We ran r²SCAN+rVV10 on SiTeSe glass (atomic ratio Si:Te:Se = 12:49:39) (remark: a learned potential made the glass; its conductivities tend to be high) and found that its minimum thermal conductivity at 300 K (Cahill-Pohl model) is 0.23 W/(m K), its high-temperature limit of the Cahill-Pohl minimum thermal conductivity is 0.23 W/(m K), its longitudinal speed of sound is 2.11 km s⁻¹ and its transverse acoustic velocity is 1.12 km s⁻¹.

We ran r²SCAN + SOC on AgCu$_2$PSe$_4$ (space group I-42m) (remark: The undoped crystal's own electrons and holes change the coefficient by 10 μV/K or more up to 10¹⁸ per cm³ at 600 K and up to 10¹⁹ at 900 K, and the second set's often at heavier doping and lower temperature too. Those values, of which some even have their sign reversed, hang on the gap, and on giving electrons and holes the same relaxation time. r2SCAN usually makes a gap too narrow. HSE06 gives these bands a gap of 1.22 eV) and found that its intrinsic carrier conc. (T = 300 K) is 1.8e+14 cm^-3, its intrinsic carrier conc. (T = 600 K) is 1.2e+17 cm^-3 and its intrinsic carrier conc. (T = 900 K) is 2.2e+18 cm^-3.

We ran mBEEF on TiIr$_4$Al$_3$ (space group P4/mmm) (remark: doubtful: it includes the strain energy of another functional's geometry) and found that its E$_f$ is -1.07 eV/atom.

When lithium ditungstate (space group P-1) (at 300 kelvin) is calculated with r2SCAN, the median group velocity of heat-carrying phonons along the direction of lowest thermal conductivity is 1.6 km s⁻¹ and the median τ$_{ph}$ (heat carriers, lowest-κ direction) is 27 ps.

When Lu$_2$Hf$_3$N$_6$ (space group C2/m) is calculated with HSE06, the calculated E$_{gap}$ is 1.40 eV.

We ran r2SCAN on Sc$_2$HfAg (space group P4/mmm) and found that its stiffness coefficient c$_{11}$ is 144 GPa, its stiffness coefficient c$_{12}$ is 33.3 GPa, its stiffness coefficient c$_{13}$ is 64.1 GPa, its stiffness coefficient c$_{33}$ is 113 GPa, its stiffness coefficient c$_{44}$ is 50.4 GPa and its stiffness coefficient c$_{66}$ is 22.9 GPa.

When PbC$_{12}$N$_4$H$_{10}$Cl$_2$ (space group P-1) is calculated with r²SCAN+rVV10, the minimum C–H interatomic distance is 1.08 Å, the minimum C–N interatomic distance is 1.29 Å, the closest C–C contact distance is 1.38 Å, the minimum H–Cl interatomic distance is 2.57 Å and the minimum Pb–N interatomic distance is 2.66 Å.

When HgZnAs$_2$P$_2$ (space group P2$_1$/c) is calculated with r2SCAN, the calculated E$_{gap}$ is 0.31 eV.

When the Cu$_3$VSe$_4$(110) (P-43m)/NaI(110) (Fm-3m) interface is calculated with r²SCAN+rVV10, the minimum interfacial distance is 2.55 Å.

We ran r²SCAN+rVV10 and r²SCAN on β-mercury diiodate and found that its stiffness coefficient c$_{11}$ is 68.0 GPa, its stiffness coefficient c$_{12}$ is 42.6 GPa, its stiffness coefficient c$_{13}$ is 31.6 GPa, its stiffness coefficient c$_{22}$ is 69.5 GPa, its stiffness coefficient c$_{23}$ is 37.3 GPa and its stiffness coefficient c$_{33}$ is 68.1 GPa.

When SbTeSe glass (atomic ratio Sb:Te:Se = 20:66:14) is calculated with r²SCAN with HSE06's shift, the index of refraction at 1550 nm is 4.729.

When Mg4Zn3 (space group R-3) is calculated with r2SCAN, the 3d orbital population per Zn atom (occupied states) is 10 and the occupied Zn 3d band center relative to the Fermi level is -7.66 eV.

We ran r²SCAN+U on CaTi$_2$O$_4$ (space group I4$_1$/a) and found that its net magnetization is 0.00 μB per atom.

When Gd4Ga2O9 (space group P21/c) is calculated with r2SCAN, the spacing between the uppermost valence band and the next one of like spin is 0.01 eV.

When C$_6$H$_4$BrClO (space group P2$_1$/c) is calculated with HSE06, the calculated E$_{gap}$ is 4.47 eV.

We ran HSE06 on SrMo$_6$S$_8$ (space group R-3) and found that its calculated E$_g$^dir is 0.31 eV.